orthorhombic Ta<sub>5</sub>NbMo<sub>6</sub>(001) surface (Immm), 13.5 Å film
functional: r²SCAN
mean NN distance: 2.744 Å
z<sub>max</sub> − z<sub>min</sub> of the slab's atomic positions: 11.31 Å
minimum nearest-neighbour distance: 2.702 Å

monoclinic Ga<sub>2</sub>SSe<sub>2</sub> (Cc)
functional: r²SCAN
remark: doubtful: two programs disagree under PBEsol
mean NN distance: 2.305 Å